B2 BeTi by r2SCAN => real part of the dielectric function at 633 nm 11, dielectric loss factor ε″ at 633 nm wavelength 29